DFT results

## Ga1 Hf2 N1 (R3m, rhombohedral), at 2.5 GPa
r2SCAN results
change in volume: -1.454 %

## Al1 Nb1 Ni1 Ru1 (I4̄m2, tetragonal), at 2 GPa
r2SCAN results
change in volume: -0.912 %